First-principles data

We ran DSH on CsNaOsO$_4$ in I-4 ((100) biaxial strain, ε = -1%) and found that its calculated smallest direct gap is 5.148 eV.

When MnFePt in Imm2 (with the lattice vectors of MnFeNi) is calculated with DFT-PBEsol (remark: doubtful), the lowest zone-centre optic mode frequency (negative when imaginary) is 201.6 cm⁻¹.